When CuPO3 (space group #57) is calculated with r2SCAN+rVV10, the conduction-band mass along the layers is 0.77 m_0, the electron density-of-states effective mass is 0.81 m_0, the Nc at 300 K is 1.8e+19 cm^-3, the energy of the next conduction band above the lowest one is 0.86 eV, the effective hole mass is 3.6 m_0 and the in-plane hole effective mass m*h,∥ is 2.6 m_0.
We ran r2SCAN+rVV10 on Rb4CdCl6 (space group #167) and found that its bulk modulus is 20 GPa.
We ran r2SCAN+U on Ba2MnTaO6 (space group #139) (absolute temperature 300 K) and found that its phonon frequency at 50% of cumulative κ_lat (grain size 100 nm) is 105 cm^-1 and its phonon frequency at 90% of cumulative κ_lat (grain size 100 nm) is 317 cm^-1.
When MgCrF6 (space group #148) is calculated with r2SCAN+U, the F2 release energy is 2.37 eV per molecule and the weight fraction released as F2 in the first step is 10 %.
When a 2D slab of MgWO4 (space group #15) (1-layer-thick film) is calculated with rev-vdW-DF2, the cleavage energy is 0.3 J m⁻².
When HgMo6S8 Chevrel phase is calculated with r2SCAN, the principal EFG component Vzz at the Mo site is 1.54 ×10²¹ V/m², the asymmetry parameter of the electric field gradient at Mo is 0.81, the magnitude of e²qQ/h at the Mo site is 0.817 MHz and the highest zero-field quadrupole resonance frequency of the Mo nuclei is 0.223 MHz.
We ran r2SCAN+U on CuAlBO4 (space group Pnma) and found that its E_form is -2.4 eV per atom.
We ran rev-vdW-DF2 on TiNbAl2 (space group #123) and found that its electronic density of states near the Fermi level (within about 0.4 eV) is 0.632 states/eV per atom.